Simulation summary

BaPtSb (P6₃/mmc) by r²SCAN+rVV10 -> Ba 5d contribution to N(E_F) in states per eV per Ba atom 0.45, Pt 5d contribution to N(E_F) in states per eV per Pt atom 0.81, Sb 5s contribution to N(E_F) in states per eV per Sb atom 0.029, Sb 5p contribution to N(E_F) in states per eV per Sb atom 1.24
Ba₂LaGaSe₅ (P-1) by r²SCAN+rVV10 shifted to the HSE06 gap -> computed onset energy in excess of the band gap E_g 0.67 eV, energy at which direct absorption first reaches 10 per micrometre 3.55 eV, direct absorption coefficient at 589 nm 0.00 per μm, theoretical maximum power conversion efficiency of a 0.5 μm thick solar cell from direct absorption 2.6 %
TiFeRuSn (F-43m), at 600 K by DFT-r2SCAN -> phonon frequency below which 50% of the heat is carried for a grain size of 100 nm 108 cm-1, phonon frequency below which 90% of the heat is carried for a grain size of 100 nm 242 cm-1
W₂ReMoS₆Se₂, two-dimensional crystal by N12 -> density of electronic states g(E) within roughly 0.4 eV on either side of the Fermi level 0.331 states/eV per atom, mixing enthalpy ΔH_mix with respect to WMoS₃Se and WReS₃Se in the same 2D structure 3.481 meV per atom
C₁₄H₁₈Au₂Cl₄N₂ (C2/m), (001) biaxial strain, ε = -0.75% by DFT (LDA) -> computed minimum direct band gap 1.484 eV
Cr4AlB6 (Cmmm), Ge substituting for Al, 1 in 4 by HISS -> density of electronic states g(E) within roughly 0.4 eV on either side of the Fermi level 0.224 states/eV per atom
YBO3 (P-1) by DFT-r2SCAN -> electron band mass 3.00 m_e
Ba₄InIrO₈ (Cmmm), recoil-free γ-ray resonance absorption by iridium-193 by DFT-r2SCAN -> isomer shift at Ir nuclei with respect to a metallic Ir absorber -0.14 mm/s
RbCuCrTe2S (P21/m) by r²SCAN+rVV10 -> magnitude of the Cu quadrupole coupling constant 19.9 MHz, highest nuclear quadrupole resonance frequency of copper 10.0 MHz, V_zz at the Cr nucleus 0.79 ×10²¹ V/m², asymmetry parameter of the electric field gradient at Cr 0.03, magnitude of the Cr quadrupole coupling constant 2.87 MHz, highest nuclear quadrupole resonance frequency of chromium 1.43 MHz
LiB₂N₂H₁₁ (P2₁/c) by r²SCAN+rVV10 -> mean net atomic charge of Li from Bader analysis 0.89 e, mean net atomic charge of B from Bader analysis 1.94 e, mean net atomic charge of N from Bader analysis -1.41 e, mean net atomic charge of H from Bader analysis -0.18 e
C₄H₇N₂O₃PZn (P2₁2₁2₁) by r²SCAN+rVV10 -> bulk modulus K 20 GPa
Rb2Se2 (P-62m) by HSE06+SOC -> n_i at 900 K 4.5e+15 cm^-3
PtAu₂O₅ (P2₁/c) by DFT-r2SCAN -> average volume per atom 12 Å^3/atom
Ti4Ta3VMn2 (Amm2) by DFT-HSE06 (remark: doubtful: it relaxed to a cell whose proportions differ from the given one's by over 8%) -> average volume per atom 16 Å^3/atom
Ca₅Au₂Ge₂ (Cmce) by DFT-r2SCAN -> ε_2 at 3 eV excluding the intraband (Drude) term 8.6, ε_2 at 5 eV excluding the intraband (Drude) term 5.8
MgInAlF₆ (P312) by DFT-r2SCAN (remark: signs depend on the cell's orientation) -> Pockels coefficient r22 -0.70 pm/V, Pockels coefficient r41 0.06 pm/V
BaCa2Se3 (P-3m1) by r²SCAN+rVV10 and r²SCAN -> electron Fröhlich coupling constant 1.62, E_b (electron polaron) 47 meV, polaron mass for electrons 0.58 m_e, Fröhlich coupling constant α for holes 1.78, polaronic binding energy of a hole 51 meV, polaron mass for holes 0.74 m_e
KSr2LaSe4 (P2/m) by r²SCAN+rVV10 -> average volume per atom 31 Å^3/atom
In0.1875Ga0.8125P0.1875Sb0.8125/GaSb on GaSb(001) by HSE06+SOC -> conduction band offset ΔE_c (positive if lower in In₀.₁₈₇₅Ga₀.₈₁₂₅P₀.₁₈₇₅Sb₀.₈₁₂₅) 0.204 eV, valence band offset ΔE_v (positive if lower in GaSb) -0.047 eV, computed band gap E_g of In₀.₁₈₇₅Ga₀.₈₁₂₅P₀.₁₈₇₅Sb₀.₈₁₂₅ 0.432 eV, computed band gap E_g of GaSb 0.589 eV
Cu2SiSe2S (Cmc21) by r²SCAN+SOC (remark: The undoped crystal's own electrons and holes change the coefficient by 10 μV/K or more up to 10¹⁸ per cm³ at 900 K, and the second set's often at heavier doping and lower temperature too. Those values hang on the gap, and on giving electrons and holes the same relaxation time. r2SCAN usually makes a gap too narrow. HSE06 gives these bands a gap of 1.87 eV) -> relaxation-time-normalized electrical conductivity of the undoped crystal at 600 K 0.00013 ×10¹⁸ per Ω m s, relaxation-time-normalized electrical conductivity of the undoped crystal at 900 K 0.0097 ×10¹⁸ per Ω m s
CaAgRuF₆ (P4₂nm) by DFT-r2SCAN -> silver 4d occupation number per atom 9.9, mean energy of the filled silver 4d states measured from the valence band edge -1.88 eV, ruthenium 4d occupation number per atom 6.0, mean energy of the filled ruthenium 4d states measured from the valence band edge -2.39 eV, fluorine 2p occupation number per atom 5.7, mean energy of the filled fluorine 2p states measured from the valence band edge -5.53 eV
La₂SnF₈ (C2/m) by DFT-r2SCAN -> avg. Bader vol. (La) 17.1 Å³, avg. Bader vol. (Sn) 18.5 Å³, avg. Bader vol. (F) 13.1 Å³
NbFeNiRu (Pmmm) by DFT-r2SCAN -> V_zz at the Nb nucleus 0.31 ×10²¹ V/m², asymmetry parameter of the electric field gradient at Nb 0.33, magnitude of the Nb quadrupole coupling constant 2.38 MHz, highest nuclear quadrupole resonance frequency of niobium 0.393 MHz, V_zz at the Fe nucleus 4.95 ×10²¹ V/m², asymmetry parameter of the electric field gradient at Fe 0.98
FrEuCl₃ (P4/mbm) by r²SCAN+rVV10 -> electron band mass 0.37 m_e
YVF7 (P21/c), at 300 K by r²SCAN+U -> grain-interior phonon thermal conductivity parallel to a at 100 nm grain size 1.8 W/m·K, κ_L along b in a single 100 nm grain 2.1 W/m·K, lattice contribution to the thermal conductivity along c within one grain of size 100 nm 2.0 W/m·K
LiCuMgSiS₄ (Pc) by r²SCANh -> ΔH_f -1.1 eV/atom
MnF3 (Pm-3m), spins ferromagnetic by WC -> density of electronic states g(E) within roughly 0.4 eV on either side of the Fermi level 0.143 states/eV per atom, spin polarization near the Fermi level 99.88 %, largest on-site spin moment 3.453 μ_B; vs experiment: MnF3 (monoclinic, C2/c): ordered moment 4 μB (for Mn, neutron diffraction)
LaNiC (P4₂/mmc) by DFT-r2SCAN -> ΔH_f -0.3 eV/atom
Fe₂CoNi₅ (Pbam) by DFT-r2SCAN -> electronic DOS at the Fermi energy 0.39 per eV per atom
WAl (Pm-3m) by DFT-r2SCAN (remark: the magnetic order is undecided) -> maximum on-site magnetic moment 0.48 μ_B, saturation magnetisation μ_0M_s 0.00 T, modulus of the electron spin polarization P(E_F) 0.00 %, energy change from FM to the most stable non-FM ordering -3 meV per magnetic atom
La₃Fe₂B₂N₃ (I4/mmm) by DFT-r2SCAN -> shear modulus μ 68.6 GPa, tensile modulus 177 GPa, Poisson ratio (ν) 0.29, crystallographic density D_x 6.82 g/cc, hydrostatic bulk modulus 138 GPa, universal anisotropy factor A_U 1.3
HfPtSSe3 (P3m1), +1.5% biaxial strain in the (0001) plane by HSE06+D3 -> wavenumber of the lowest-lying optical phonon at the Brillouin zone centre (negative if imaginary) 19.77 cm-1